Compound & Symmetry & Method & Remark & Result \\
\hline
K2OsNbO6 & P63mc & r2SCAN meta-GGA & - & total spin moment 0.00 μB per formula unit \\
IK4O5 & I4, #79 & r2SCAN meta-GGA & - & magnetic moment per formula unit 0.00 μB \\
GeSiTi & Fdd2, #43 & r2SCAN meta-GGA & - & magnetic moment per formula unit 0.00 μB \\
calcium zirconium sulfide (CaZrS3) & R-3, #148 & r2SCAN meta-GGA & - & magnetic moment 0.00 μB/formula unit \\
Fe4GaW3 & Pmmm, #47 & DFT-LDA & doubtful: the run may have ended in a false, metastable or unconverged electronic or spin state & net magnetic moment 0.00 μB/formula unit \\
Co4NiZr5 & Cmcm, #63 & r2SCAN meta-GGA & - & magnetic moment per formula unit 0.00 μB \\
MnCo & P4/mmm & r2SCAN meta-GGA & the magnetic order is undecided & total magnetization 0.9 μB per formula unit \\
Hf2Ni2Os3Ti3 & Cmcm, #63 & r2SCAN meta-GGA & - & total magnetic moment 0.00 μB per formula unit \\
CrCuFeGa & P4mm, #99 & DFT-LDA & - & total magnetic moment 0.00 μB per formula unit \\
Nb3O6V & P6_322, #182 & HSE06 hybrid DFT & another spin order may be lower & magnetic moment per formula unit 2.0 μB \\
MoTe4V & P-6m2, #187 & r2SCAN meta-GGA & - & total spin moment 1.00 μB per formula unit \\
Cu2VZn & I4/mmm, #139 & r2SCAN meta-GGA & - & total magnetic moment per formula unit 0.00 Bohr magnetons \\